{"compound": "(311)-oriented double perovskite Sr2CoNbO6 surface", "space_group": "Fm-3m", "system": "outermost layer a half-occupied layer of Nb, subsurface SrO3", "method": "r²SCAN+U", "surface energy σ [J/m2]": 1.53}
{"compound": "CsLaLuF7", "space_group": "Amm2", "method": "PBEsol", "theoretical band gap [eV]": 6.16}
{"compound": "RbLu2CuSe3S", "space_group": "Cmcm", "method": "r2SCAN", "mean Bader charge on rubidium atoms [e]": 0.80, "mean Bader charge on lutetium atoms [e]": 1.94, "mean Bader charge on copper atoms [e]": 0.40, "mean Bader charge on selenium atoms [e]": -1.28, "mean Bader charge on sulfur atoms [e]": -1.22}
{"compound": "Fe3CoPd2Ni6", "space_group": "P4mm", "system": "biaxially strained by +0.5% in the (110) plane", "method": "r2SCAN", "magnetic moment [μB/atom]": 1.35}
{"compound": "ScRuSbO6", "space_group": "P42nm", "method": "r²SCAN and HSE06", "max. longitudinal piezo coefficient e [C/m2]": 0.28, "largest longitudinal piezoelectric charge coefficient [pC/N]": 1.7, "maximum shear piezoelectric coefficient d [pC/N]": 2.9, "absolute value of the hydrostatic piezoelectric charge coefficient [pC/N]": 1.3, "maximum longitudinal piezoelectric voltage coefficient g33* [mV m/N]": 12.9, "(k_t²)_max [%]": 0.1}
{"compound": "CuHgPtO4", "space_group": "Imma", "method": "r2SCAN", "m*_DOS (electrons) [m₀]": 0.45, "NC (300 K) [cm⁻³]": 7.6e+18, "energy separation to the next conduction band of the same spin [eV]": 0.39, "mh* [m₀]": 3.0, "hole DOS mass mdh [m₀]": 4.1, "effective density of states in the valence band at 300 K [cm⁻³]": 2.1e+20}
{"compound": "B2 ZrRu", "method": "r2SCAN", "λ at the reflectance dip [nm]": 470, "dip reflectance [%]": 48}
{"compound": "ScRhSi2", "space_group": "Pnma", "method": "r²SCAN+SOC", "remark": "The undoped crystal's own electrons and holes change the coefficient by 10 μV/K or more up to 10²¹ per cm³ at 300 K, up to 10²¹ at 600 K and up to 10²¹ at 900 K, and the second set's often at heavier doping and lower temperature too. Those values hang on the overlap, and on giving electrons and holes the same relaxation time. HSE06 gives these bands no gap", "300 K thermoelectric power (TEP) without doping [μV/K]": 2, "600 K thermoelectric power (TEP) without doping [μV/K]": 6, "900 K thermoelectric power (TEP) without doping [μV/K]": 9}
{"compound": "Mg3HgTe4", "space_group": "P-43m", "system": "Te antisite on the Hg site", "method": "r²SCAN+rVV10 with HSE06 band edges", "remark": "further charges may be stable", "no-phonon line energy for electron trapping by the defect in charge state +1 [eV]": 1.27, "relaxation energy for electron capture in charge state +1 [eV]": 0.53, "average phonon energy ⟨ħω⟩ for electron trapping at a defect of charge +1 [meV]": 18, "lower-bound estimate of the Huang–Rhys parameter S for electron trapping in charge state +1": 29.0, "classical NMP barrier (e⁻ capture, initial charge state +1) [eV]": 0.26, "emission peak energy for radiative electron capture in charge state +1 [eV]": 0.74}
{"compound": "KSb", "space_group": "P21/c", "system": "As on Sb's site, site 4e at 0.32 0.6 0.29, in the growth that favours it most", "method": "r²SCAN+rVV10 with HSE06 band edges", "defect formation energy E^f for a mid-gap Fermi level [eV]": 0.02}
{"compound": "HgCdSe2", "space_group": "P-4m2", "method": "r²SCAN+rVV10", "theoretical band gap [eV]": 0.14}
{"compound": "Sr5Si2P6", "space_group": "Pbam", "system": "at a temperature of 300 K", "method": "r²SCAN+rVV10", "lattice thermal conductivity κL [W m-1 K-1]": 3.3, "isotopically pure lattice thermal conductivity [W m-1 K-1]": 3.3, "κL at 100 nm grain size [W m-1 K-1]": 2.4, "lattice thermal diffusivity αL [mm²/s]": 2.2, "isochoric heat capacity per unit volume [MJ/(m³ K)]": 1.53, "Cv-weighted anharmonic phonon linewidth as % of frequency": 1.5}
{"compound": "TiW2Al5", "space_group": "P4/mmm", "system": "-0.5% uniaxial strain along [110]", "method": "PBEsol", "DOS within ~0.2 eV of EF [states/eV per atom]": 0.599, "strain energy per atom [meV/atom]": 0.270, "uniaxial stress (tension positive) [GPa]": -1.312}
{"compound": "In3GaSe2S2", "space_group": "R3m", "system": "under an applied pressure of 1.5 GPa", "method": "r²SCAN+rVV10", "volume [Å³ per atom]": 25.4}
{"compound": "LiCo4GaO8", "space_group": "F-43m", "system": "temperature: 300", "method": "Boltzmann equation in PET-MAD, on a structure that the potential relaxed and DFT didn't", "average κL at 300 K (MLIP, BTE) [W m-1 K-1]": 78.38, "lattice contribution to the thermal conductivity at 300 K, maximum over all directions (Boltzmann transport, machine-learnt potential) [W m-1 K-1]": 78.38, "Boltzmann-transport lattice thermal conductivity κl along the poorest-conducting direction at 300 K from a machine-learned force field [W m-1 K-1]": 78.38, "κph anisotropy ratio (max/min, 300 K, MLFF + BTE)": 1.00, "direction-averaged LTC in the isotopically pure limit at 300 K (MLP-based phonon BTE) [W m-1 K-1]": 79.56, "mean relative phonon linewidth at 300 K (BTE, machine-learning potential) [%]": 0.31}
{"compound": "HfZr2Au", "space_group": "P4/mmm", "method": "r2SCAN", "unscreened Drude ħω_p [eV]": 3.37, "smallest principal Drude plasma energy ħω_p [eV]": 2.92, "lowest volume plasmon energy Ep [eV]": 15.25, "Q_LSP (−ε′/ε″) at 633 nm": 0.20, "solar absorptance of an opaque sample [%]": 38, "luminous transmittance T_lum for a 10 nm thin film [%]": 19}
{"compound": "CaY2Al9", "space_group": "R-3m", "method": "r2SCAN", "shear modulus [GPa]": 35.8, "Young modulus [GPa]": 93.0, "Poisson's ratio ν": 0.30, "density [g/cm³]": 3.22, "bulk modulus under hydrostatic loading [GPa]": 76.5, "universal anisotropy index (5G_V/GR + KV/KR − 6)": 1.1}
{"compound": "Na6WN4", "space_group": "P63mc", "method": "r2SCAN", "splitting of the top two valence bands [eV]": 0.00}
{"compound": "SrYGa3O7", "space_group": "Cmm2", "system": "holes", "method": "r²SCAN+SOC", "Seebeck coefficient α for a doping density of 1e+18/cm³ at 300 K [μV/K]": 724, "Seebeck coefficient α for a doping density of 1e+19/cm³ at 300 K [μV/K]": 526, "Seebeck coefficient α for a doping density of 1e+20/cm³ at 300 K [μV/K]": 330, "Seebeck coefficient α for a doping density of 1e+21/cm³ at 300 K [μV/K]": 145}
{"compound": "MoSi2-type Ti2Pd", "method": "MACE-MPA-0 (machine-learned potential)", "lowest zone-centre optic mode frequency (negative when imaginary) [cm-1]": 152.1}
{"compound": "Ba2CuGe2Si", "space_group": "Fmmm", "method": "r2SCAN", "incompressibility [GPa]": 54}
{"compound": "amorphous Sc2Si2O7 on 4H-SiC", "method": "r²SCAN with hybrid band edges", "remark": "a learned potential made the glass; this method failed a lab check: barrier for electrons", "conduction band offset (barrier for electrons) [eV]": 1.48}
{"compound": "Na2B2O4(OH)4·6H2O", "space_group": "P-1", "method": "r²SCAN+rVV10", "mean atoms-in-molecules (AIM) basin volume for Na [Å^3]": 8.1, "mean atoms-in-molecules (AIM) basin volume for H [Å^3]": 1.9, "mean atoms-in-molecules (AIM) basin volume for B [Å^3]": 1.2, "mean atoms-in-molecules (AIM) basin volume for O [Å^3]": 16.3}
{"compound": "Cs3NbBr7", "space_group": "Cm", "method": "HSE06", "max. abs. magnetic moment per Nb atom (within atomic spheres) [Bohr magnetons]": 0.70}
{"compound": "SrHf3N4", "space_group": "R-3m", "method": "r2SCAN", "formation energy [eV per atom]": -1.76}
{"compound": "(001)-oriented Cs2(UO2)2(SO4)3 surface", "space_group": "P-421m", "system": "outermost layer a half-occupied layer of Cs, subsurface Cs, from the bulk band edges", "method": "HSE06", "surface ionisation energy [eV]": 7.01}
{"compound": "monoclinic zirconium oxide", "system": "complex formed by Ca on the Zr site and Ca on the Zr site", "method": "HSE06", "remark": "the host may rearrange around Ca_Zr–Ca_Zr(+1); a lower state of Ca_Zr–Ca_Zr(+1) may be missing; the host may rearrange around Ca_Zr(0)", "E_bind for Fermi level at the host's own trapped hole's level (positive = bound) [eV]": 0.62}
{"compound": "Ba6PtAgIn", "space_group": "P312", "method": "r2SCAN", "first-neighbor distance r(Ba–Pt) [Å]": 3.16, "first-neighbor distance r(Ba–Ag) [Å]": 3.35, "first-neighbor distance r(Ba–In) [Å]": 3.55}
{"compound": "Ba2PH", "space_group": "P21/c", "method": "r²SCAN+rVV10", "formation energy [eV per atom]": -1.05}
{"compound": "Rh2PtGa", "space_group": "P4/mmm", "method": "r2SCAN", "incompressibility [GPa]": 239}
{"compound": "Mg2ZnO3", "space_group": "Cc", "method": "r2SCAN", "highest thickness-shear piezoelectric coupling K² [%]": 11.9, "maximum clamped-film piezoelectric constant e31,f [C/m2]": 0.78, "energy-harvesting figure of merit FOM_max [GPa]": 10.7}
{"compound": "CaCd2ZnSe4", "space_group": "R3m", "system": "under an applied pressure of 4 GPa", "method": "r2SCAN", "volume [Å³ per atom]": 26.7}